CsCdBi (space group P4/nmm)
functional: DFT (LDA)
unit cell volume (Z = 2): 212.4 Å³

rhombohedral NbSe2 (space group R-3m)
functional: r²SCAN+D3(BJ)
unit cell volume (hexagonal axes): 200.8 Å³
number of atoms in the cell: 9

triclinic MnTlK2Cl8 (space group P-1)
functional: r²SCAN+U+rVV10
unit cell volume: 332.6 Å³
number of formula units Z: 1
volume per atom: 27.72 Å³

monoclinic KRbCs2Cl4 (space group P2/m)
functional: r²SCAN+D3(BJ)
unit cell volume: 297.6 Å³
number of formula units Z: 1
volume per atom: 37.20 Å³

rhombohedral WNb3Zr2 (space group R-3m)
functional: DFT-r2SCAN
unit cell volume (hexagonal axes): 354.6 Å³
number of formula units Z: 3
volume per atom: 19.70 Å³

tetragonal Al3As2Sb (space group I-4m2)
functional: PET-OMAD-S (machine-learned potential)
unit cell volume (12 atoms): 298.3 Å³

orthorhombic Mg3SSe2 (space group Immm)
functional: PET-OMAD-S (machine-learned potential)
unit cell volume (Z = 2): 231.0 Å³

orthorhombic Pd2Te (space group Pnma)
functional: r²SCAN+rVV10
unit cell volume: 225.2 Å³
number of formula units Z: 4

tetragonal YLiCl4 (space group P4/nbm)
functional: r²SCAN+D4
unit cell volume (12 atoms): 265.0 Å³
volume per atom: 22.08 Å³

monoclinic ArSe2 (space group P2)
functional: r²SCAN+rVV10
unit cell volume (72 atoms): 2197 Å³

trigonal ZnHg2S2Se (space group P3m1)
functional: PET-OMat-S+D3(BJ) (machine-learned potential)
unit cell volume: 148.5 Å³
number of atoms in the cell: 6

rhombohedral Hf2BN (space group R-3m)
functional: DFT-r2SCAN
unit cell volume (hexagonal axes): 152.9 Å³
number of atoms in the cell: 12

orthorhombic ScAgSiSn (space group Pmmm)
functional: DFT-HSE06
unit cell volume (4 atoms): 76.79 Å³

hexagonal SnRh (space group P63/mmc)
functional: DFT-PBE
unit cell volume: 78.22 Å³
number of formula units Z: 2

cubic NbFeBa2O6 (space group Fm-3m)
functional: SCAN0
remark: not the ground state
unit cell volume (40 atoms): 521.7 Å³

orthorhombic PdNi2Sc6 (space group Immm)
functional: DFT-r2SCAN
unit cell volume: 692.3 Å³
number of formula units Z: 4

trigonal In2AuPd (space group P-3m1)
functional: MACE-MPA-0 (machine-learned potential)
unit cell volume: 88.35 Å³
number of formula units Z: 1
volume per atom: 22.09 Å³

cubic C3Sb4 (space group P-43m)
functional: r²SCAN+rVV10
unit cell volume: 125.6 Å³
number of formula units Z: 1

orthorhombic RuRbO2 (space group Cmcm)
functional: DFT-r2SCAN
unit cell volume: 347.8 Å³
number of atoms in the cell: 16
volume per atom: 21.74 Å³

cubic PbCa3 (space group Pm-3m)
functional: DFT-PBE
unit cell volume (Z = 1): 131.1 Å³

tetragonal Hg2GePbP4 (space group I-4)
functional: MS1
unit cell volume (Z = 2): 395.0 Å³

La6HfSc2 (space group Immm)
functional: DFT-PBEsol
unit cell volume: 534.0 Å³
number of formula units Z: 2

orthorhombic ScAuF4 (space group Cmmm)
functional: PBE+D3(BJ)
unit cell volume (Z = 2): 200.5 Å³

ZrTiAl4 (space group P63mc)
functional: DFT-r2SCAN
unit cell volume: 200.6 Å³
number of atoms in the cell: 12

tetragonal Cu2PtTe (space group I-4)
functional: DFT-r2SCAN
unit cell volume: 547.2 Å³
number of formula units Z: 8
volume per atom: 17.10 Å³

orthorhombic Cd2BaO3 (space group Immm)
functional: DFT-PBEsol
unit cell volume: 188.6 Å³
number of atoms in the cell: 12

rhombohedral InGaAsBi (space group R3m)
functional: DFT-r2SCAN
unit cell volume (hexagonal axes): 1460 Å³
number of atoms in the cell: 48

B1 ScP
functional: SevenNet-l3i5 (machine-learned potential)
unit cell volume (8 atoms): 150.3 Å³
volume per atom: 18.78 Å³

spinel Ti2MnO4
functional: DFT-r2SCAN
unit cell volume: 628.9 Å³
number of atoms in the cell: 56

rhombohedral AlNa2O2 (space group R-3m)
functional: DFT-r2SCAN
unit cell volume (hexagonal axes): 187.5 Å³
number of atoms in the cell: 15

AlGaB2N4 (space group P-42m)
functional: DFT-PBEsol
unit cell volume (8 atoms): 65.60 Å³
volume per atom: 8.200 Å³

monoclinic ZnMgO2 (space group Cm)
functional: rigid-ion Morse (force field)
unit cell volume (24 atoms): 284.3 Å³